First-principles data

| Compound | Space group | Method | Result |
|---|---|---|---|
| ZrAu2 | I4/mmm, tetragonal | PBE+D3 | conventional cell volume 110.3 Å³; number of formula units Z 2; volume per atom 18.39 Å³ |
| BaAu12 | I4/mmm, tetragonal | r2SCAN | conventional cell volume 513.5 Å³; number of formula units Z 2 |
| Li2AgAuSb4 | P1, triclinic | PBEsol | conventional cell volume (Z = 1) 183.6 Å³ |
| anatase-type SnO2 | I41/amd | PET-OMat-S (machine-learned potential) | conventional cell volume 170.4 Å³; number of atoms in the cell 12; volume per atom 14.20 Å³ |
| Nb2CN | P3m1 | PBEsol | conventional cell volume 53.44 Å³; number of atoms in the cell 4 |
| YIr2GeP | I4mm, tetragonal | HISS | conventional cell volume (10 atoms) 161.3 Å³; volume per atom 16.13 Å³ |
| Ta5Hf3 | P4/mmm, tetragonal | PBEsol | conventional cell volume (8 atoms) 152.6 Å³ |
| TiFe | Pm-3m, cubic | PBE | conventional cell volume 25.88 Å³; number of formula units Z 1 |